Computed values

* MgPb2TeO6 (Fm-3m, cubic): r²SCAN formation energy -1.61 eV/atom
* Cs3Y2Br9 (cesium yttrium bromide) (R-3c, rhombohedral): r2SCAN+rVV10 mean on site force constant (Cs) 17 N/m, mean on site force constant (Y) 155 N/m, mean on site force constant (Br) 54 N/m
* Rb2K2V2O7 (rubidium potassium vanadium oxide) (C2/m, monoclinic): r²SCAN theoretical least direct gap 3.96 eV
* Ag(111) on Cu3Al(001): r2SCAN+rVV10 work of separation 2.43 J/m², shortest distance across 2.60 Å, contact potential -0.234 eV
* La3Sb5O12 (I-43m, cubic): r²SCAN electronic permittivity by r2SCAN 4.46
* ScMg2Pd5 (I4/mmm): r²SCAN (remark: metallic, and in good metals electrons carry most of the heat) bulk over shear modulus 2.40, longitudinal sound speed 4.93 km/s, transverse sound speed 2.55 km/s, mean sound speed 2.86 km/s, Debye temperature 340 K, minimum lattice thermal conductivity 0.89 W/(m K)
* Sm2MgGe2 (samarium magnesium germanide) (P4/mbm, tetragonal): r²SCAN rms displacement at 298 K (Sm, c) 0.075 Å, rms displacement at 298 K (Sm, perpendicular to c) 0.076 Å, rms displacement at 298 K (Mg, c) 0.115 Å, rms displacement at 298 K (Mg, perpendicular to c) 0.095 Å, rms displacement at 298 K (Ge, c) 0.077 Å, rms displacement at 298 K (Ge, perpendicular to c) 0.081 Å
* B3AlN3As (Cm, monoclinic): HSE bulk modulus 241 GPa